Simulation summary

| formula | space group | theory | optical dielectric constant (real part, 633 nm) | absorptive part ε<sub>2</sub> of the complex permittivity for 633 nm light |
|---|---|---|---|---|
| LaY<sub>2</sub>Te<sub>3</sub> | Immm | r²SCAN+rVV10 | -1.5 | 3.6 |
| Cr<sub>3</sub>Pt | Pm-3n | DFT (r2SCAN) | 3.8 | 23 |